Calculated properties

B2AsP (P-4m2), 2 + 2 superlattice; DFT-PBEsol; conduction-band effective mass: 0.33 m₀
AsCaMgPSr (Cmc21, no. 36); r²SCAN+rVV10; highest lattice vibrational frequency: 376 cm⁻¹; highest longitudinal-optic mode frequency at the Brillouin zone centre: 376 cm⁻¹; average phonon frequency ⟨ω⟩: 182 cm⁻¹; TD derived from the average phonon frequency: 349 K; largest phonon DOS gap: 12 cm⁻¹; ZPVE: 33.8 meV/atom
AlBa2GdTe5 (P-1, no. 2); r²SCAN+rVV10; energy above the ground-state hull: 0.0 meV/atom; crystal binding energy relative to isolated atoms: 4.37 eV per atom; theoretical density: 5.68 g/cm3; formation energy with SOC: -1.586 eV per atom
Fe8Ta3Zr (R3m, no. 160); DFT-r2SCAN; magnitude of ms(Zr) with SOC: 0.48 μB; magnitude of ms(Fe) with SOC: 2.41 μB; total ms (with SOC): 15.89 μB per formula unit
Ga2GeTi5 (I4/mcm, no. 140); DFT-r2SCAN; Ga magnetic moment: -0.04 μB; Ge magnetic moment: -0.09 μB
Ni4ScSn (F-43m, no. 216); DFT-PBEsol; bulk elastic modulus: 170 GPa
(NH4)4(CO3)(HCO3)2·H2O (Fmm2, no. 42); r²SCAN+rVV10; me* along b: 0.62 m₀; electron effective mass along c: 0.63 m₀; electron effective mass along the a axis: 0.70 m₀
CoGdGe3 (I4mm, no. 107), on the lattice of LaCoGe3; DFT-PBEsol; mean density of states in a window of roughly ±0.2 eV centred on EF: 0.421 states/eV per atom; spin polarization near the Fermi level: -17.04 %; largest single-site spin moment (m_max): 6.925 μB
K2O8V2Zr (P-3, no. 147); DFT-r2SCAN; electron mass m* in the basal (ab) plane: 1.7 m₀; electron effective mass along c: 22 m₀
Na5ReO6 (C2/m); DFT-r2SCAN; stiffness coefficient c46: -4.8 GPa
LaY4Te5 (Immm); r²SCAN+rVV10; Fermi-level DOS including spin-orbit effects: 0.59 per eV per atom
K3Se8UY3 (R-3m, no. 166); r²SCAN+rVV10; energy above the ground-state hull: 9 meV/atom; crystal binding energy relative to isolated atoms: 4.84 eV per atom; theoretical density: 4.55 g/cm3; formation energy with SOC: -1.942 eV per atom
Na3In3RhO8 (R-3m); DFT-r2SCAN; number of 5s electrons per indium atom in filled states: 0.6; centroid of the occupied In 5s PDOS (E_VBM = 0): -5.20 eV; number of 5p electrons per indium atom in filled states: 0.7; centroid of the occupied In 5p PDOS (E_VBM = 0): -3.73 eV; number of 4d electrons per rhodium atom in filled states: 6.9; centroid of the occupied Rh 4d PDOS (E_VBM = 0): -2.94 eV
YCu4Al8 (I4/mmm); DFT-r2SCAN; Y c-axis RMS displacement at 298 K: 0.071 Å; u_rms of Y perpendicular to c at 298 K: 0.068 Å; Cu c-axis RMS displacement at 298 K: 0.077 Å; u_rms of Cu perpendicular to c at 298 K: 0.086 Å; Al c-axis RMS displacement at 298 K: 0.086 Å; u_rms of Al perpendicular to c at 298 K: 0.077 Å
SrMgZrPt2 (I-4m2); DFT-r2SCAN; ε″ (interband, 0.5 eV): 57; ε″ (interband, 0.75 eV): 34; ε″ (interband, 1 eV): 25; ε″ (interband, 1.25 eV): 15; ε″ (interband, 1.5 eV): 14; ε″ (interband, 2 eV): 14
Nb-terminated 211 MAX-structured Nb2AlC (0001) covered by Ag (111); r²SCAN+rVV10; W_sep: 3.25 J/m2; metal–substrate work of adhesion Wa (not exceeding 2σ_metal): 2.48 J/m2; contact angle θ: 0 deg; interlayer distance at the interface: 2.49 Å
HfLu2N2O4Zr (C2, no. 5); r²SCAN+D3(BJ); wavenumber of the lowest-lying optical phonon at the Brillouin zone centre (negative if imaginary): 63.70 cm⁻¹; relative permittivity εr (electronic contribution, averaged over directions): 5.495; polarization-averaged long-wavelength refractive index: 2.344
C2Fr2KO6 (C2/m, no. 12); DFT-r2SCAN; ρλ along the worst axis: 179 ×10⁻¹⁶ Ω m²; transport spin polarization Pt: -100 %
barium diazide (P21/m, no. 11), V_N, site 2e at 0.78 0.25 0.58; DFT-HSE06 (remark: From another starting structure this defect rearranged the whole cell, so a lower form exists, its energies are upper limits, and its levels may be wrong); (0/+1) donor level above the valence band: 3.61 eV; (0/+1) donor level below the conduction band: 1.48 eV; (-1/0) acceptor level above the valence band: 5.05 eV; (-1/0) acceptor level below the conduction band: 0.04 eV
ordered SnTe0.2S0.8 (C2/m, no. 12); r²SCAN+SOC (remark: The undoped crystal's own electrons and holes change the coefficient by 10 μV/K or more up to 10¹⁹ per cm³ at 300 K, up to 10¹⁹ at 600 K and up to 10²⁰ at 900 K, and the second set's often at heavier doping and lower temperature too. Those values hang on the gap, and on giving electrons and holes the same relaxation time. r2SCAN can close a real gap. HSE06 gives these bands no gap); intrinsic electrical conductivity in the most conductive direction divided by the relaxation time at 300 K: 1.7 ×10¹⁸ per Ω m s; intrinsic electrical conductivity in the most conductive direction divided by the relaxation time at 600 K: 5.3 ×10¹⁸ per Ω m s; intrinsic electrical conductivity in the most conductive direction divided by the relaxation time at 900 K: 10 ×10¹⁸ per Ω m s; intrinsic conductivity per relaxation time σ/τ at 600 K along the second most conductive axis: 4.1 ×10¹⁸ per Ω m s; intrinsic conductivity per relaxation time σ/τ at 900 K along the second most conductive axis: 9.0 ×10¹⁸ per Ω m s
F7PdY (P21/c, no. 14); DFT-r2SCAN; energy spacing of the two uppermost valence bands: 0.00 eV
BaRh2IrGa4 (R-3m); DFT-r2SCAN; λ_dip (reflectance): 400 nm; reflectivity at the bottom of the spectral dip: 40 %
As4La8PSe3 (R-3m, no. 166), neutral V_As (site 1 of 2), 32-atom cell; r²SCAN+SOC; mean density of states in a window of roughly ±0.4 eV centred on EF: 0.458 states/eV per atom
KSmP2S6 (P21), at 600 K; DFT-r2SCAN; κ-weighted median phonon group velocity for transport along the least conductive direction: 1.2 km/s; median relaxation time of heat-carrying phonons along the lowest-κ direction: 8.3 ps
ordered ScSb0.5P0.5 (R-3m, no. 166), 121Sb Mössbauer spectroscopy; DFT-r2SCAN; Sb isomer shift relative to InSb: 1.09 mm/s; Sb Mössbauer quadrupole coupling constant e²qQ: 1.81 mm/s; principal component of the electric field gradient at the antimony site: -4.14 ×10²¹ V/m²; η of the EFG at Sb: 0.00
AsGaInN (Cm, no. 8); DFT-HSE06; theoretical energy band gap: 0.00 eV
wurtzite gallium(III) arsenide (P63mc, no. 186), O_As; r²SCAN with HSE06 band edges (remark: further charges may be stable); (-1/+1) transition level above the valence band: 0.90 eV; (-1/+1) transition level below the conduction band: 0.45 eV
Ni7Sn (Fm-3m, no. 225); r²SCAN+SOC; spin magnetization: 0.46 T
tetragonal Nb3Si2 (110) deposited on tetragonal CsAgO (110); r²SCAN+rVV10 (remark: this method failed a lab check: work of separation); W_sep: 1.81 J/m2
Pd2Pt8Zr (C2/m, no. 12); DFT-r2SCAN; bulk elastic modulus: 236 GPa
Ca2Pt8Si (Amm2, no. 38); DFT-r2SCAN; ratio of absorption cross-section to particle volume for a small sphere suspended in water at wavelengths of 400 to 700 nm: 16 μm²/μm³; ratio of absorption cross-section to particle volume for a small sphere suspended in water at wavelengths of 700 to 1350 nm: 4.3 μm²/μm³
AgCuHgSiSe4 (I-4); HSE06+SOC; intrinsic Seebeck coefficient at 600 K with DOS scattering: -662 μV K⁻¹; intrinsic Seebeck coefficient at 900 K with DOS scattering: -424 μV K⁻¹